Computed values

Within HSE06, Mg$_{3}$Au$_{3}$Ge (No. 166) is found to have a volume of the conventional unit cell (hexagonal axes, 21 atoms) of 410.8 Å³.
rutile SnO2 (P42/mnm) was studied in RPBE, where its volume of the unit cell equals 79.62 Å³ and its number of formula units Z equals 2.
Within r2SCAN, ThRhSn (No. 189) is found to have a cell volume (9 atoms) of 203.3 Å³ and a volume per atom of 22.59 Å³.
MgSnO2 (I4mm) was studied in PBE+D3(BJ), where its unit cell volume (8 atoms) equals 136.2 Å³ and its volume per atom equals 17.03 Å³.
Within HSE06, LaSc3Te6 (C2/m) is found to have a volume of the unit cell of 672.6 Å³ and a number of atoms in the cell of 20.
CoPt$_{4}$SnSe$_{12}$ (No. 12) was studied in r2SCAN+rVV10, where its cell volume V (36 atoms) equals 771.1 Å³ and its volume per atom equals 21.42 Å³.
MgFe4Pt5 (P4/mmm) was studied in r2SCAN, where its volume of the conventional unit cell equals 142.0 Å³ and its number of atoms in the cell equals 10.
Within r2SCAN, TiIrRhCu (No. 216) is found to have a unit-cell volume (Z = 4) of 219.0 Å³.
Ba(BrO3)2 (C2/c) was studied in HSE06, where its unit cell volume (Z = 4) equals 677.9 Å³ and its volume per atom equals 18.83 Å³.
Within r2SCAN, Nb$_{3}$TiCN$_{2}$ (No. 71) is found to have a unit cell volume of 167.0 Å³, a number of atoms in the cell of 14 and a volume per atom of 11.93 Å³.
Within rev-vdW-DF2, HfVS$_{4}$ (No. 164) is found to have a unit cell volume of 117.3 Å³ and a number of formula units Z of 1.
RbCdBr$_{3}$ (rubidium cadmium bromide) (No. 221) was studied in SevenNet-0 (machine-learned potential), where its cell volume V equals 173.3 Å³ and its number of formula units Z equals 1.
TiNbVSn (No. 47) was studied in PBE, where its unit cell volume (8 atoms) equals 139.9 Å³ and its volume per atom equals 17.49 Å³.
Within rev-vdW-DF2, HfAu$_{2}$ (No. 139) is found to have a conventional cell volume (Z = 2) of 109.8 Å³.
Fe8Co (I4/mmm) was studied in r2SCAN, where its unit cell volume equals 209.7 Å³, its number of formula units Z equals 2 and its volume per atom equals 11.65 Å³.
Within B3LYP, Heusler Co$_{2}$TiAl is found to have a unit-cell volume (Z = 4) of 205.8 Å³ and a volume per atom of 12.86 Å³.
Within PBEsol, GeSiO$_{3}$ (No. 38) is found to have a volume of the unit cell of 115.1 Å³, a number of formula units Z of 2 and a volume per atom of 11.51 Å³.
C6H13N15O5 (P-1) was studied in r2SCAN+rVV10, where its cell volume (Z = 2) equals 686.4 Å³.
Sr2CuO4 (I4/mmm) was studied in r2SCAN, where its unit cell volume equals 181.6 Å³, its number of atoms in the cell equals 14 and its volume per atom equals 12.97 Å³.
Li2PbGeS4 (I-42m) was studied in PET-OMAD-S (machine-learned potential), where its conventional cell volume equals 324.2 Å³, its number of atoms in the cell equals 16 and its volume per atom equals 20.26 Å³.
Within r2SCAN, MgScCoNi$_{3}$ (No. 160) is found to have a unit-cell volume (hexagonal axes, Z = 3) of 238.8 Å³.
Within PBEsol, Ge3Si5 (I-42m) is found to have a conventional cell volume of 335.0 Å³ and a number of formula units Z of 2.
Within r2SCAN, GdPaAs2 (P4/mmm) is found to have a unit cell volume of 98.48 Å³ and a number of formula units Z of 1.
Ti$_{4}$CO$_{2}$N (No. 166) was studied in r2SCAN, where its unit cell volume (hexagonal axes) equals 236.2 Å³ and its number of atoms in the cell equals 24.
Within r2SCAN+D3(BJ), TaW$_{2}$S$_{2}$Se$_{4}$ (No. 156) is found to have a unit-cell volume of 185.9 Å³, a number of atoms in the cell of 9 and a volume per atom of 20.65 Å³.
Within LDA, Ga$_{3}$AlN$_{3}$Sb (No. 156) is found to have a unit-cell volume of 117.5 Å³, a number of atoms in the cell of 8 and a volume per atom of 14.69 Å³.
Within r2SCAN, PbTiN$_{2}$ (No. 129) is found to have a unit cell volume of 115.4 Å³ and a number of atoms in the cell of 8.
Within r2SCAN+rVV10, PdO$_{2}$ (palladium dioxide) (No. 164) is found to have a unit cell volume of 33.36 Å³, a number of formula units Z of 1 and a volume per atom of 11.12 Å³.
BiSb (bismuth antimonide) (No. 123) was studied in vdW-DF-cx, where its unit cell volume equals 62.90 Å³, its number of atoms in the cell equals 2 and its volume per atom equals 31.45 Å³.
PdNiTe4 (P2/m) was studied in PBE+D3(BJ), where its conventional cell volume equals 137.0 Å³ and its number of atoms in the cell equals 6.
Within r2SCAN+rVV10, SrCuSn$_{2}$ (No. 63) is found to have a unit cell volume (Z = 4) of 400.8 Å³.
Within PBEsol, PtNi$_{2}$Ag$_{3}$O$_{6}$ (No. 12) is found to have a volume of the conventional unit cell of 286.4 Å³ and a number of formula units Z of 2.